DFT results

Within GFN1-xTB (tight binding), W2Mo2S7Se in Pm (remark: doubtful: it relaxed to a cell whose proportions differ from the given one's by over 8%) is found to have a cell volume (12 atoms) of 210.4 Å³.
Within r²SCAN+D3(BJ)-ATM, Cd2Bi2O4BrCl in Pm is found to have a unit cell volume of 193.5 Å³ and a number of atoms in the cell of 10.
Li2HfMoO6 in R-3 was studied in LDA, where its volume of the unit cell (hexagonal axes) equals 309.7 Å³, its number of formula units Z equals 3 and its volume per atom equals 10.32 Å³.
Sc2BPS6 in R3 was studied in r²SCAN+rVV10, where its volume of the unit cell (hexagonal axes, 30 atoms) equals 600.3 Å³.
Within r²SCAN, Hf5Zn3 in P6_3/mcm is found to have a unit cell volume (16 atoms) of 309.6 Å³.
MgPb5SSe5 in P2/m was studied in PBEsol, where its unit cell volume (12 atoms) equals 319.9 Å³.
CsRbGa2TaO5(AsO4) in P2_12_12_1 was studied in r²SCAN, where its conventional cell volume (60 atoms) equals 1084 Å³.
InGaN2 in Cm was studied in PBEsol, where its unit cell volume equals 319.9 Å³ and its number of formula units Z equals 6.
SrCuP in P6_3/mmc was studied in r²SCAN, where its volume of the unit cell (6 atoms) equals 124.0 Å³.
Within rVV10, ReSbBr in P-6m2 is found to have a unit cell volume of 139.6 Å³ and a number of formula units Z of 2.
Within MACE-MPA-0+D3(BJ) (machine-learned potential), CdHgZn2S4 in Cm is found to have a conventional cell volume of 358.0 Å³, a number of formula units Z of 2 and a volume per atom of 22.37 Å³.
CTi2 in P-3m1 was studied in MACE-MPA-0 (machine-learned potential), where its unit cell volume equals 39.78 Å³ and its number of formula units Z equals 1.
dicobalt boride in I4/mcm was studied in PBE0, where its unit-cell volume equals 103.8 Å³ and its number of formula units Z equals 4.
Within PBE, VSi6C7 in R3m is found to have a unit cell volume (hexagonal axes, 42 atoms) of 449.4 Å³ and a volume per atom of 10.70 Å³.
Within r²SCAN, LaAuSe2 in Pc is found to have a volume of the conventional unit cell of 252.9 Å³ and a number of atoms in the cell of 8.
Within r²SCAN, Ba3Sm2WO9 in P-3m1 is found to have a unit cell volume of 244.8 Å³ and a number of atoms in the cell of 15.